DFT (r2SCAN) gives CoCuSb2 (P-3m1) (remark: the magnetic order is undecided) a magnetic moment of 0.1 μB per atom.
DFT (r2SCAN) gives orthorhombic cadmium stannate (+1.2% [001]/[010] shear strain) a theoretical smallest direct gap of 1.153 eV.
DFT (r2SCAN) predicts that Ti2AgIn3 (P4/mmm, tetragonal) has a shear modulus of 45.5 GPa, a Young's modulus of 117 GPa, a Poisson ratio of 0.28, a density of 7.87 g/cm³ and a hydrostatic bulk modulus of 88.1 GPa.
G0W0 with the Bethe-Salpeter equation (from r2SCAN) gives CsLi2(OH)3 (P21/m) a theoretical optical gap by G0W0 and the Bethe-Salpeter equation of 6.49 eV, an energy of the lowest direct exciton by G0W0 and the Bethe-Salpeter equation of 6.49 eV and a theoretical binding energy of the exciton that the optical gap counts of 1.19 eV.